Computed values

- CoAl(110) on ZrO2(−111) (baddeleyite structure): r2SCAN+rVV10 (remark: this method failed a lab check: a work of adhesion's change between two substrates) work of separation 1.20 J m-2, adhesion energy W$_{ad}$ (capped at twice the metal's surface energy) 1.20 J m-2, wetting angle 123 degrees
- tetragonal SrHfO$_{3}$, Cl on the O site ($\mathrm{Cl_{O}}$), under growth conditions most conducive to the defect, on the 4a site at (0, 0, 0.25): r2SCAN with HSE06 band edges (remark: The perfect crystal gains by a distortion that a defect or a carrier set off in another calculation, so it is probably unstable at 0 K, and these numbers are for the undistorted form) formation energy at the VBM for charge state +1 -2.20 eV, formation energy at the VBM for charge state 0 3.51 eV, formation energy at the VBM for charge state -1 9.57 eV
- C14H24Sn2 [C2/m]: r2SCAN+rVV10 (remark: doubtful) CBM effective mass 2.21 m₀
- Sr5Ga6O14 [Cmc21]: DFT (r2SCAN) formation energy per atom -2.56 eV atom⁻¹
- monoclinic KC$_{6}$HO$_{4}$Cl$_{2}$·2H$_{2}$O [P2$_{1}$/c, no. 14]: hybrid DFT (HSE06) computed band-gap energy 2.25 eV
- Y3PdCu2 [P4/mmm]: DFT (r2SCAN) Y 4d contribution to N(E$_{F}$) in states per eV per Y atom 0.83, Pd 4d contribution to N(E$_{F}$) in states per eV per Pd atom 0.22, Cu 3d contribution to N(E$_{F}$) in states per eV per Cu atom 0.12
- tetragonal Sc$_{5}$Cu$_{4}$Zn [P4/mmm, no. 123]: DFT (r2SCAN) real part ε$_{1}$ of the complex permittivity for 633 nm light -1.6, imaginary dielectric function ε$_{2}$(633 nm) 8.4
- RbKCdO2 [I4mm], -3% biaxial strain in the (001) plane: DFT (r2SCAN) computed band-gap energy 1.98 eV
- cubic MgMoFe$_{4}$ [F$\bar{4}$3m, no. 216]: DFT (r2SCAN) magnetization 1.15 T, spin polarization P at the Fermi energy 31 %
- orthorhombic Ca$_{3}$InP$_{3}$ [Pnma, no. 62], hole carriers: HSE06 + SOC largest ratio of power factor to scattering time at 300 K 6.0 ×10¹⁰ W/(m K² s), largest ratio of power factor to scattering time at 600 K 14 ×10¹⁰ W/(m K² s), largest ratio of power factor to scattering time at 900 K 21 ×10¹⁰ W/(m K² s)
- AgMnTiS4 [Imma]: DFT (r2SCAN) computed band-gap energy 0.00 eV
- a-Ge$_{0.08}$Te$_{0.4}$Se$_{0.52}$: r2SCAN+rVV10 (remark: a learned potential made the glass) specific mass 4.92 g/cm^3